Computed values

CoNiZnSi (F-43m, #216)
functional: HSE06 hybrid DFT
density of states within about 0.2 eV of the Fermi energy: 0.193 states/eV per atom
spin polarisation near the Fermi level: 12.30 %
maximum spin magnetic moment on a single atom: 1.573 μ_B

yuanjiangite (AuSn), +1.2% equibiaxial strain in (0001)
functional: vdW-DF
density of states within about 0.2 eV of the Fermi energy: 0.389 states/eV per atom
avg. Fermi velocity v<sub>F</sub>: 10.45 10⁵ m/s
energy difference ΔE with respect to the unstrained lattice: 1.760 meV/atom
mean in-plane stress (negative in compression): 0.953 GPa

Co<sub>3</sub>NiCu<sub>2</sub> (P4mm, #99), -0.5% equibiaxial strain in (001)
functional: SCAN+rVV10
net spin moment: 1.01 μ_B/atom

Fe<sub>3</sub>Ga (I4/mmm, #139)
functional: r2SCAN meta-GGA
width of the energy range where the principal components of Re ε differ in sign: 0.00 eV
mean ε2 over 800–2500 nm (interband only, no Drude term): 21

LaRh<sub>2</sub>B<sub>2</sub>C (I4/mmm, #139)
functional: r2SCAN meta-GGA
dω/dP of the highest-frequency phonon: 6.4 cm-1/GPa
γ<sub>i</sub> of the highest-frequency mode: 1.05
lowest mode Grüneisen constant from 50 cm-1 upwards: 1.05
B<sub>0</sub>: 197 GPa

BaAu<sub>2</sub>SnS<sub>4</sub> (C222<sub>1</sub>, #20)
functional: r2SCAN + SOC
remark: The undoped crystal's own electrons and holes change the coefficient by 10 μV/K or more up to 10¹⁸ per cm³ at 900 K, and the second set's often at heavier doping and lower temperature too. Those values hang on the gap, and on giving electrons and holes the same relaxation time. r2SCAN usually makes a gap too narrow. HSE06 gives these bands a gap of 1.40 eV
undoped thermopower at 600 K with ∇T along a: -461 uV/K
undoped thermopower at 900 K with ∇T along a: -284 uV/K
intrinsic Seebeck coefficient along the b axis at 600 K: 33 uV/K
intrinsic Seebeck coefficient along the b axis at 900 K: 67 uV/K
intrinsic Seebeck coefficient along the c axis at 600 K: 80 uV/K
intrinsic Seebeck coefficient along the c axis at 900 K: 80 uV/K

Pd<sub>2</sub>HfO<sub>5</sub> (P2/m, #10)
functional: r2SCAN meta-GGA
ρ: 8.30 g cm⁻³
E<sub>compound</sub> − E<sub>competing</sub> phases: 100 meV/atom

TaW<sub>7</sub> (Im-3m, #229)
functional: r2SCAN meta-GGA
vibrational Helmholtz energy A<sub>vib</sub> at 50 K: 30 meV/atom
vibrational Helmholtz energy A<sub>vib</sub> at 100 K: 28 meV/atom
vibrational Helmholtz energy A<sub>vib</sub> at 200 K: 10 meV/atom
vibrational Helmholtz energy A<sub>vib</sub> at 298 K: -18 meV/atom
vibrational Helmholtz energy A<sub>vib</sub> at 600 K: -148 meV/atom
vibrational Helmholtz energy A<sub>vib</sub> at 1000 K: -380 meV/atom

MgHgZn<sub>2</sub>S<sub>4</sub> (R3m, #160), -2.4% equibiaxial strain in (0001)
functional: r2SCAN meta-GGA
frequency of the lowest Γ-point optical mode (negative values denote imaginary frequencies): 27.99 cm-1

DyNiGe<sub>2</sub> (Cmcm, #63)
functional: r2SCAN meta-GGA
4p-projected electron count per Ge site in the occupied bands: 2.9
band center ε_4p − E<sub>F</sub> of occupied Ge states: -3.72 eV

BaV<sub>2</sub>SiO<sub>8</sub> (P-3, #147)
functional: r2SCAN meta-GGA
high-frequency dielectric constant: 3.60
ionic contribution to the dielectric constant: 6.78
n: 1.90
linear birefringence: 0.056
optical reflectivity at photon energies below E<sub>g</sub>: 0.096
α<sub>el</sub>: 18.4 Å³ per formula unit

Tl2AgPdCl6 (I4/m)
functional: r2SCAN+rVV10
net spin moment: 0.08 μ_B/atom

MgPd<sub>5</sub> (C2/m, #12)
functional: r2SCAN meta-GGA
bulk modulus B: 157 GPa

Ba2LaPuO6 (P21/c)
functional: r2SCAN+U
net spin moment: 0.00 μ_B/atom

C24H14F12N4O8Rh2 (P-1)
functional: r2SCAN+rVV10
mean Bader effective charge Q<sub>B</sub> of Rh: 1.16 e
mean Bader effective charge Q<sub>B</sub> of C: 0.80 e
mean Bader effective charge Q<sub>B</sub> of O: -1.14 e
mean Bader effective charge Q<sub>B</sub> of N: -1.33 e
mean Bader effective charge Q<sub>B</sub> of H: 0.06 e
mean Bader effective charge Q<sub>B</sub> of F: -0.67 e

ScAg<sub>6</sub>Si<sub>2</sub> (P4/mmm, #123)
functional: r2SCAN meta-GGA
maximum ρλ over the transport axes: 15.0 ×10⁻¹⁶ Ω m²

YScO2(O2) (Cm), O vacancy, site 2a at 0.33 0 0.1
functional: HSE06 hybrid DFT
remark: further charges may be stable
(0/2-) transition level above the valence band: 2.70 eV
(0/2-) transition level below the conduction band: 2.75 eV

Mo<sub>3</sub>W<sub>3</sub>Si<sub>2</sub> (R32, #155)
functional: DFT (PBEsol)
bulk modulus B: 282 GPa

K2HfF6 (C2/c)
functional: r2SCAN meta-GGA
elastic constant C<sub>44</sub>: 19.3 GPa
elastic constant C<sub>55</sub>: 23.8 GPa
elastic constant C<sub>66</sub>: 20.5 GPa
elastic constant C<sub>15</sub>: 0.1 GPa
elastic constant C<sub>25</sub>: -8.0 GPa
elastic constant C<sub>35</sub>: -6.0 GPa

CdSnF<sub>6</sub> (R-3, #148)
functional: r2SCAN meta-GGA
nearest-neighbour Sn–F distance: 1.97 Å
nearest-neighbour Cd–F distance: 2.23 Å

Tl<sub>3</sub>CaIn<sub>3</sub>I<sub>8</sub> (R-3m, #166)
functional: r2SCAN+rVV10
nearest-neighbour Ca–I distance: 3.16 Å
nearest-neighbour In–I distance: 3.43 Å
nearest-neighbour Tl–I distance: 3.46 Å

ScZr<sub>2</sub>Sn<sub>2</sub> (P4/mbm, #127)
functional: r2SCAN meta-GGA
electric field gradient (EFG) V<sub>zz</sub> at scandium nuclei: 0.50 ×10²¹ V/m²
η<sub>Q</sub>(Sc): 0.00
unsigned quadrupole coupling constant (QCC) of Sc: 2.68 MHz
highest ν<sub>NQR</sub>(Sc): 0.575 MHz
electric field gradient (EFG) V<sub>zz</sub> at zirconium nuclei: 2.49 ×10²¹ V/m²
η<sub>Q</sub>(Zr): 0.31

SnZrO<sub>3</sub> (P4mm, #99), -1% uniaxial strain parallel to [110]
functional: rSCAN
average electron effective mass: 0.34 mₑ

HgGeN<sub>2</sub> (Pna2<sub>1</sub>, #33), temperature: 300
functional: Boltzmann equation in PET-MAD, on a structure that the potential relaxed and DFT didn't
directionally averaged lattice contribution to the thermal conductivity at 300 K (MLFF + BTE): 6.31 W m⁻¹ K⁻¹
BTE-calculated κ<sub>latt</sub> in the direction of easiest heat flow at 300 K (ML interatomic potential): 7.08 W m⁻¹ K⁻¹
lattice thermal conductivity along the least conductive direction at 300 K (BTE, machine-learned potential): 5.33 W m⁻¹ K⁻¹
κ<sub>ph</sub> anisotropy ratio (max/min, 300 K, MLFF + BTE): 1.33
direction-averaged LTC in the isotopically pure limit at 300 K (MLP-based phonon BTE): 6.47 W m⁻¹ K⁻¹
MLIP-predicted mean relative line width of the phonon modes at 300 K from the Peierls-Boltzmann equation: 1.10 %